1. FeRb$_3$F$_6$ [Fm$\bar{3}$m]: DFT (r2SCAN) starting DFT (r2SCAN) gap for G0W0 2.74 eV
2. silver manganese fluoride (AgMnF3) [R-3c, #167], start: r²SCAN: DFT (r2SCAN) starting DFT (r2SCAN) gap for G0W0 0.92 eV
3. tavorite-type FeSO$_4$F [C2/c], start: r²SCAN: DFT (r2SCAN) starting DFT (r2SCAN) gap for G0W0 1.95 eV